r2SCAN run on Ni6SnTe2 [I4mm] finished: net spin moment = 0.02 μB/atom
r2SCAN run on YZr₂Pt₂CuSb₄ [Cc, #9] finished: net spin moment = 0.00 μB/atom
r2SCAN+rVV10 run on Ni₁₁Ge₂Se₄ [P4mm, #99] finished: net spin moment = 0.00 μB/atom
r2SCAN run on RbTiTe₂ [C2/c, #15] (remark: the magnetic order is undecided) finished: net spin moment = 0.25 μB/atom
r2SCAN run on Y2MnNiAl4 [Amm2] finished: net spin moment = 0.00 μB/atom
PBEsol+U run on AgCuF6 [R-3] (remark: doubtful: the run may have ended in a false, metastable or unconverged electronic or spin state) finished: net spin moment = 0.01 μB/atom
HSE06 run on Ga₄Sb₂S₉ [P3̄c1, #165] finished: net spin moment = 0.00 μB/atom
r2SCAN+rVV10 run on K2Zn3SnP4 [Cm] finished: net spin moment = 0.00 μB/atom